Ba2V5As5 (space group I4/m), double counting: fixed, bands: pbesol, kelvin: 600 by PBEsol+DMFT at 600 K with a fixed double counting => magnetic-ion contribution to the states at the poorer edge of the DMFT gap (0 if there is no gap or a wide band sets it) 0.00 %
SrSn3 (space group #166) by the bands' velocities (r²SCAN, with PBEsol's spin-orbit correction) => plasma energy ħω_p calculated with r2SCAN, including any SOC shift 3.15 eV
LiPrO2 (space group P21/c), interstitial O by r²SCAN with HSE06 band edges (remark: further charges may be stable; 4f levels left out) => (0/2-) transition level above the valence band 2.45 eV, (0/2-) transition level below the conduction band 2.51 eV
Rb2AgVS4 (space group Fddd) by r²SCAN+rVV10 and r²SCAN => Fröhlich coupling constant α for electrons 5.85, Fröhlich coupling constant α for holes 3.05, hole polaron binding energy 60 meV, polaron-renormalized hole effective mass 2.7 mₑ, average longitudinal optical (LO) phonon energy 19 meV